First-principles data

| Formula | Symmetry | Theory | Mean atomic volume [A^3/atom] |
|---|---|---|---|
| La6PtTe2 | P-62m | r2SCAN+rVV10 | 30.8 |